Calculated properties

1. InAlO<sub>3</sub> (P6<sub>3</sub>/mmc): HSE06 smallest HSE06 direct gap between the first and second conduction bands near the band edge (up to 5 eV) 1.47 eV